First-principles data

* Pt(100) with a monoclinic HfO₂(101̄) overlayer: r2SCAN+rVV10 (remark: this method missed its lab check) out-of-plane electronic dielectric constant of the film 4.43
* Ge(100) with an epitaxial SrHfO₃ overlayer, with 6 added O atoms: r2SCAN+rVV10 (remark: not checked against measurements) out-of-plane electronic dielectric constant of the film 4.23
* WSi₂(001) with a monoclinic HfZrO₄(001) overlayer: r2SCAN+rVV10 (remark: this method missed its lab check) out-of-plane electronic dielectric constant of the film 4.80